Calculated properties

DFT-r2SCAN predicts that Pa2O4F (R-3m) has a degree of transport spin polarisation of 100 %.
r²SCAN+rVV10 predicts that trigonal LiMn3S4F2 (P-3m1, #164) has a degree of transport spin polarisation of 100 %.